tetragonal SnMoTi2 (P4/mmm) was studied in DFT (LDA), where its density of states within about 0.2 eV of the Fermi level equals 0.629 states/eV per atom and its mean Fermi velocity equals 3.062 10⁵ m/s.
trigonal V2CsAsO8 (P-3) was studied in DFT (r2SCAN), where its electron density of states mass equals 6.6 m_e, its effective density of conduction states at 300 K equals 4.2e+20 per cm³, its distance to the next conduction band equals 0.58 eV, its hole mass equals 13 m_e, its hole density of states mass equals 25 m_e and its effective density of valence states at 300 K equals 3.2e+21 per cm³.